Simulation summary

Task: estimate the r2SCAN+rVV10 result for Au (100) grown on BiInO₃ (110).
Answer: shortest distance across 2.26 Å and interface dipole 1.03 eV

Task: estimate the DFT (r2SCAN) result for ScInIrO₆ (P-31c) (remark: without LO-TO splitting).
Answer: highest zone-center phonon frequency 723 cm⁻¹

Task: estimate the DFT (r2SCAN) result for Pd7InSb2As2 (I4/mmm).
Answer: permittivity at 633 nm (ε1) -13 and permittivity at 633 nm (ε2) 21

Q: What does HISS give for D022 VAl3 (I4/mmm)?
A: The volume is 14.2 Å³ per atom.

Q: What does r2SCAN+rVV10 give for La₆SeS₅ (C2/m)?
A: The band centre from the Fermi level (filled shells, S 3p) is -4.66 eV.

Q: What does r2SCAN with HSE06 band edges give for PtGe on SiGe(001)?
A: The electron barrier is 0.894 eV and the hole barrier is 0.140 eV.

Q: What does HSE06 + SOC give for holes in LaInWO6 (P-31c) (remark: The holes are so heavy that they may hop rather than move in bands, which the calculation assumes)?
A: The Seebeck coefficient at 300 K (doping 1e+18 per cm³) is 755 μV/K, the Seebeck coefficient at 300 K (doping 1e+19 per cm³) is 556 μV/K, the Seebeck coefficient at 300 K (doping 1e+20 per cm³) is 359 μV/K and the Seebeck coefficient at 300 K (doping 1e+21 per cm³) is 171 μV/K.

Task: estimate the r2SCAN+rVV10 result for YAuAg (Cmcm).
Answer: volume 21.1 Å³ per atom

Q: What does r2SCAN+rVV10 give for RbLuGeSe₃ (P2₁/m)?
A: The distance to the next valence band is 0.41 eV.

Task: estimate the r2SCAN+rVV10 result for C9H6CrO3 (P21/m).
Answer: energy above hull 354 meV/atom, cohesive energy 5.32 eV/atom and density 1.77 g/cm³

Q: What does r2SCAN+rVV10 give for ordered W₀.₇₅Mo₀.₂₅Se₀.₅S₁.₅ (P3m1) (evaluated at temperature T = 600 K)?
A: The median speed (heat carriers along the best direction) is 2.5 km/s and the median lifetime (heat carriers along the best direction) is 28 ps.

Task: estimate the r2SCAN+D3(BJ) result for a two-dimensional crystal of Nb₃TeCl₇ (P-3m1) (N = 2 layers).
Answer: cleavage energy 0.28 J/m²